Calculated properties

TeSe2 (space group P-3m1); HSE06+D3; computed lowest direct bandgap 0.06 eV; computed E_gap with SO coupling 0.16 eV; theoretical density 6.25 g/cm^3; formation energy with respect to competing phases 42 meV per atom
monoclinic AgGeSiTe4 (space group #15); r2SCAN+rVV10; computed lowest direct bandgap 0.50 eV
monoclinic C20H15NS (space group #4); HSE06 hybrid DFT; computed lowest direct bandgap 3.41 eV; computed E_gap with SO coupling 3.35 eV
tetragonal radium copper mercury oxide Ra2CuHgO4 (space group #123); HSE06 hybrid DFT; computed lowest direct bandgap 2.69 eV; computed E_gap with SO coupling 1.85 eV
orthorhombic cesium cobalt oxide Cs2CoO3 (space group #64); HSE06 hybrid DFT; computed lowest direct bandgap 3.09 eV
Cd3Zn2TeSe4 (space group Imm2); HSE06 hybrid DFT; computed lowest direct bandgap 1.28 eV; computed E_gap with SO coupling 1.20 eV; computed lowest direct energy gap with spin–orbit effects 1.20 eV
monoclinic sodium cerium chloride Na3CeCl7 (space group #8); HSE06 hybrid DFT; computed lowest direct bandgap 2.21 eV; computed E_gap with SO coupling 2.04 eV; computed lowest direct energy gap with spin–orbit effects 2.04 eV
monoclinic copper palladium oxide CuPd4O5 (space group #15); r2SCAN+U; computed lowest direct bandgap 0.23 eV
rhombohedral CeCmO4 (space group #166); HSE06 hybrid DFT; computed lowest direct bandgap 0.53 eV
orthorhombic iron arsenide FeAs4 (space group #20); HSE06 hybrid DFT; computed lowest direct bandgap 1.61 eV; computed E_gap with SO coupling 1.47 eV
tetragonal KLiAgSbS4 (space group #82); HSE06 hybrid DFT; computed lowest direct bandgap 2.46 eV; computed E_gap with SO coupling 2.36 eV
triclinic C11H10N2O6 (space group #2); HSE06 hybrid DFT; computed lowest direct bandgap 3.38 eV; computed E_gap with SO coupling 3.36 eV
CeCdAsO (space group P4/nmm); HSE06 hybrid DFT; computed lowest direct bandgap 1.82 eV
tetragonal copper gallium tin selenide CuGaSnSe4 (space group #82); HSE06 hybrid DFT; computed lowest direct bandgap 1.41 eV; computed E_gap with SO coupling 1.31 eV; computed lowest direct energy gap with spin–orbit effects 1.31 eV; vs lab value: CuGaSnSe4 (tetragonal): band gap 1.42 eV
ScSi2O6 (space group C2/c); r2SCAN meta-GGA; computed lowest direct bandgap 3.64 eV
monoclinic lithium manganese titanium sulfide Li3MnTi2S6 (space group #12); r2SCAN meta-GGA; computed lowest direct bandgap 0.29 eV
tetragonal strontium lanthanum cobalt oxide Sr2LaCoO5 (space group #129); r2SCAN+U; computed lowest direct bandgap 1.64 eV
monoclinic potassium thorium selenide K2ThSe3 (space group #12); HSE06 hybrid DFT; computed lowest direct bandgap 3.48 eV; computed E_gap with SO coupling 3.34 eV; computed lowest direct energy gap with spin–orbit effects 3.39 eV
monoclinic HfSnGe2O7 (space group #5); HSE06 hybrid DFT; computed lowest direct bandgap 4.11 eV; computed E_gap with SO coupling 4.04 eV; computed lowest direct energy gap with spin–orbit effects 4.09 eV
Bi2TcO5 (space group P4/ncc); HSE06 hybrid DFT; computed lowest direct bandgap 1.88 eV
tetragonal titanium nickel gallium antimonide Ti2Ni2GaSb (space group #122); HSE06 hybrid DFT; computed lowest direct bandgap 0.71 eV; computed E_gap with SO coupling 0.71 eV; computed lowest direct energy gap with spin–orbit effects 0.71 eV
trigonal Cs3Bi2I6Cl3 (space group #164); HSE06 hybrid DFT; computed lowest direct bandgap 2.89 eV; vs lab value: optical gap 2.07 eV
triclinic iron tin fluoride FeSn2F6 (space group #2); HSE06 hybrid DFT; computed lowest direct bandgap 3.86 eV; computed E_gap with SO coupling 3.82 eV
tetragonal SmTb(PO4)2 (space group #119); HSE06 hybrid DFT (remark: 4f levels left out); computed lowest direct bandgap 7.87 eV